Simulation summary

When the lithium interstitial (Li_i) in MgHg2Te3 (No. 9) is calculated with r²SCAN+rVV10, the binding energy of one added Li atom is 0.52 eV, the voltage for one added Li atom is 0.52 V, the volume that one added Li atom takes up is 20.1 Å³ and the change of the cell's net moment with one Li atom added is 0.00 μB.